Computed values

r2SCAN with HSE06 band edges predicts that a N vacancy in pyrite-type GeN<sub>2</sub> [Pa-3] has a photoluminescence linewidth at 300 K for recombination of a valence-band hole with the defect in charge state -2 of 0.44 eV.